First-principles data

[optB88-vdW] orthorhombic Ge3Mo2Si5Ta2 in Amm2: cell volume V = 364.3 Å³, number of atoms in the cell = 24
[PET-OMat-S (machine-learned potential)] hexagonal MgPtY in P-62m: unit cell volume (Z = 3) = 193.0 Å³, volume per atom = 21.45 Å³
[HSEsol] tetragonal CHf4N2 in I-4m2: volume of the unit cell (14 atoms) = 186.1 Å³, volume per atom = 13.29 Å³
[r2SCAN+D3(BJ)] tetragonal BrI3La2O4Sb2 in I4mm: unit-cell volume (24 atoms) = 572.4 Å³